Calculated properties

| Compound | Space group | Method | Result |
|---|---|---|---|
| Nb₂O₃ | R3̄c, No. 167 | DFT (r2SCAN) | conventional cell volume (hexagonal axes, 30 atoms) 348.9 Å³ |
| InS | Pnnm, No. 58 | DFT (r2SCAN) | conventional cell volume (8 atoms) 198.8 Å³; volume per atom 24.85 Å³ |
| Ti₃Cu₂AgS₈ | R3̄m, No. 166 | hybrid DFT (HSE06) | conventional cell volume (hexagonal axes) 776.3 Å³; number of formula units Z 3 |
| CsCl-type FeAl | - | optB86b-vdW | conventional cell volume (Z = 1) 23.34 Å³; volume per atom 11.67 Å³ |
| LiTl₂FeF₆ | Fm3̄m, No. 225 | DFT (r2SCAN) | conventional cell volume (Z = 4) 559.2 Å³; volume per atom 13.98 Å³ |
| RbGaSbH | P3m1 | DFT (r2SCAN) | conventional cell volume 105.5 Å³; number of atoms in the cell 4; volume per atom 26.37 Å³ |
| NaLiB2C2 | Pmm2 | DFT (r2SCAN) | conventional cell volume (6 atoms) 52.19 Å³ |
| ScAl₃CO₄ | R3m, No. 160 | DFT (r2SCAN) | conventional cell volume (hexagonal axes, Z = 3) 292.7 Å³; volume per atom 10.84 Å³ |
| wurtzite BP | - | PET-MAD-S 1.6 (machine-learned potential) | conventional cell volume (Z = 2) 46.87 Å³; volume per atom 11.72 Å³ |
| ordered CuIn₀.₅Al₀.₅Se₂ | Aem2, No. 39 | DFT (r2SCAN) | conventional cell volume (32 atoms) 740.4 Å³; volume per atom 23.14 Å³ |
| Cu2SiTe3 | Cm | DFT (r2SCAN) | conventional cell volume (24 atoms) 628.3 Å³ |
| FeAu(CN)₂ | R3m, No. 160 | DFT (r2SCAN) | conventional cell volume (hexagonal axes, Z = 3) 252.2 Å³ |
| RbBa₂AgHg₂Se₂S₂F₂ | C2/m, No. 12 | DFT (r2SCAN) | conventional cell volume (Z = 4) 1272 Å³; volume per atom 26.51 Å³ |
| Zr3Ni4Bi2Sb2 | I-42m | DFT (r2SCAN) | conventional cell volume (22 atoms) 457.3 Å³; volume per atom 20.79 Å³ |
| BaBiAsB₂O₇ | R3, No. 146 | MACE-MPA-0+D3(BJ) (machine-learned potential) | conventional cell volume (hexagonal axes, 36 atoms) 496.8 Å³; volume per atom 13.80 Å³ |
| delafossite CuScO₂ | R3̄m, No. 166 | rigid-ion Morse (force field) | conventional cell volume (hexagonal axes) 152.7 Å³; number of atoms in the cell 12 |
| FeOs2As6 | Pnnm | DFT (r2SCAN) | conventional cell volume (18 atoms) 295.9 Å³; volume per atom 16.44 Å³ |
| Ag₂Cu₂TiS₄ | I4̄2m, No. 121 | r²SCAN+rVV10 | conventional cell volume (Z = 2) 351.2 Å³ |
| Cu₃TaSe₂S₂ | Cmm2, No. 35 | DFT (PBEsol) | conventional cell volume 332.9 Å³; number of formula units Z 2 |
| GaBr₂I | P6₃/mmc, No. 194 | DFT (r2SCAN) | conventional cell volume 323.8 Å³; number of formula units Z 2 |
| Nd₂Si₂O₇ | C2/m, No. 12 | DFT (r2SCAN) | conventional cell volume (22 atoms) 311.3 Å³ |
| Li₂InPb | P6₃/mmc, No. 194 | PET-OMat-S (machine-learned potential) | conventional cell volume 204.9 Å³; number of atoms in the cell 8 |
| AuAl | P6/mmm, No. 191 | EAM (force field) | conventional cell volume 122.9 Å³; number of formula units Z 3; volume per atom 20.48 Å³ |
| AsCl5 | P21/c | rVV10 | conventional cell volume (48 atoms) 1242 Å³; volume per atom 25.87 Å³ |
| ordered AlAs₀.₅Sb₀.₅ | R3̄m, No. 166 | PET-MAD-S 1.6 (machine-learned potential) | conventional cell volume (hexagonal axes, 12 atoms) 250.6 Å³ |
| SnSi7 | Pmm2 | SevenNet-l3i5 (machine-learned potential) | conventional cell volume 176.4 Å³; number of formula units Z 1 |
| Pt₂Cu₃Au₃ | Immm, No. 71 | DFT (r2SCAN) | conventional cell volume 237.0 Å³; number of atoms in the cell 16; volume per atom 14.81 Å³ |
| Pt | - | WC | conventional cell volume (4 atoms) 60.74 Å³; volume per atom 15.18 Å³ |
| LiBaP | P6₃/mmc, No. 194 | r²SCAN+rVV10 | conventional cell volume 152.2 Å³; number of formula units Z 2 |
| SrMn₃O₄ | I4̄2m, No. 121 | DFT (r2SCAN) | conventional cell volume (16 atoms) 215.2 Å³ |
| PbZnSe₂ | P4/mmm, No. 123 | PET-OMat-S (machine-learned potential) | conventional cell volume (Z = 1) 101.6 Å³; volume per atom 25.39 Å³ |
| Bi2InGaC2O2 | P3m1 | DFT (PBEsol) | conventional cell volume 126.0 Å³; number of formula units Z 1; volume per atom 15.75 Å³ |